| Compound | Symmetry | Method | ρλ along the worst axis [×10⁻¹⁶ Ω m²] | Charge-current spin polarization Pj [%] |
|---|---|---|---|---|
| orthorhombic molybdenum(IV) oxide | Pnma | r²SCAN+U | 438 | 100 |